formula & space group & functional & result \\
\hline
tetragonal YMoGe & #129 & PBEsol & cell volume V (6 atoms) 115.8 Å³; volume per atom 19.30 Å³ \\
hexagonal TiWP & #189 & PBE & cell volume V 130.1 Å³; number of atoms in the cell 9 \\
cubic RbAlF₃ & #225 & r2SCAN & cell volume V 649.6 Å³; number of atoms in the cell 40 \\
ZrNbNi6 & P-6m2 & revTPSS & cell volume V (8 atoms) 97.92 Å³ \\
monoclinic Ga2S3 & Cc & r2SCAN & cell volume V (20 atoms) 439.4 Å³ \\
monoclinic Sr₂Fe₂As₃ & #12 & PBE & cell volume V 645.7 Å³; number of formula units Z 4 \\
hexagonal Ba₃As₂Sb & #189 & PET-OMAD-S+D3(BJ) (machine-learned potential) & cell volume V (Z = 2) 424.6 Å³ \\
MnRhSi & Pnma & r2SCAN & cell volume V (Z = 4) 166.9 Å³ \\